First-principles data

Q: What does Boltzmann equation in r²SCAN, with Ra's mass set to 137.3 give for RbRaYWO₆ in F4̄3m (temperature: 300, mass of: Ra, mass: 137.3)?
A: The share of κ_lat due to interband phonon tunnelling at room temperature (r2SCAN, Boltzmann equation, mass substitution on one element) is 3.51 %, the r2SCAN BTE 4ph share of heat-carrying phonon scattering at room temperature with mass substitution on one element is 8.1 %, the mean free path Λ50 at which the normalized cumulative κ_lat reaches 0.5 (r²SCAN BTE, one element's mass modified, T = 300 K) is 23.5 nm, the κph,a (300 K, r2SCAN BTE, modified mass for one atomic species) is 6.35 W/m·K, the κL along b at room temperature (r2SCAN, phonon BTE, modified mass for one element) is 6.35 W/m·K and the κph ∥ c (300 K, phonon BTE, DFT-r2SCAN, modified mass for one element) is 6.35 W/m·K.